First-principles data

Within r²SCAN, H₈Mg₂Na₂Ru in Pbam is found to have a hole polaron coupling constant (Froehlich alpha) of 6.54 and an effective LO phonon energy ħω_LO of 58 meV.

Within r2SCAN+rVV10 and r2SCAN, AlAsGa₂Te₃ in Cm is found to have a hole polaron coupling constant (Froehlich alpha) of 0.389, a hole polaron stabilization energy of 10 meV and an effective LO phonon energy ħω_LO of 25 meV.

Within r²SCAN, BaWO4 in P21/c is found to have a hole polaron coupling constant (Froehlich alpha) of 7.08 and an effective LO phonon energy ħω_LO of 48 meV.

β-La₂O₆W in P2₁2₁2₁ was studied in r²SCAN, where its hole polaron coupling constant (Froehlich alpha) equals 9.06 and its effective LO phonon energy ħω_LO equals 61 meV.

Within r²SCAN, AsRuTa in F4̄3m is found to have a hole polaron coupling constant (Froehlich alpha) of 0.325, a hole polaron stabilization energy of 12 meV, an effective mass of the hole polaron of 0.68 m_e and an effective LO phonon energy ħω_LO of 37 meV.

Within r2SCAN+rVV10 and r2SCAN, Br₄OsY₄ in C2/c is found to have a hole polaron coupling constant (Froehlich alpha) of 2.46, a hole polaron stabilization energy of 60 meV and an effective LO phonon energy ħω_LO of 23 meV.

Within r²SCAN, LiO₂Ta in P6₃/mmc is found to have a hole polaron coupling constant (Froehlich alpha) of 0.927, a hole polaron stabilization energy of 63 meV, an effective mass of the hole polaron of 0.81 m_e and an effective LO phonon energy ħω_LO of 66 meV.

Within r²SCAN, Ti2Ni2InSb in I-42d is found to have a hole polaron coupling constant (Froehlich alpha) of 0.285, a hole polaron stabilization energy of 10 meV and an effective LO phonon energy ħω_LO of 35 meV.